Computed values

r2SCAN+U+V (U and V by linear response) gives orthorhombic chromium(III) oxychloride (CrOCl) (space group #59) (element: Cr) a largest moment of an atom by r2SCAN+U+V of 2.52 μB.